Ba<sub>3</sub>MoSe<sub>6</sub> (space group C2/m) by DFT-PBEsol => unit cell volume 588.7 Å³, number of formula units Z 2
ScHfTaO6 (space group P-31c) by DFT-r2SCAN => unit cell volume 217.4 Å³, number of atoms in the cell 18